GGA-PBE predicts that TiSiC2 (R3m) has a volume of the unit cell (hexagonal axes) of 142.1 Å³, a number of atoms in the cell of 12 and a volume per atom of 11.85 Å³.